First-principles data

compound; theory; remark; theoretical E_gap (excl. tail states) [eV]
amorphous GeSbSeS (atomic ratio Ge:Sb:Se:S = 39:19:6.7:35.3); HSE06; a learned potential made the glass; 1.599
amorphous GaGeTeS (atomic ratio Ga:Ge:Te:S = 13:37:12.5:37.5); r²SCAN+D3; a learned potential made the glass; 1.550
amorphous GeSeS (atomic ratio Ge:Se:S = 26:55.5:18.5); HSE06; a learned potential made the glass; 2.55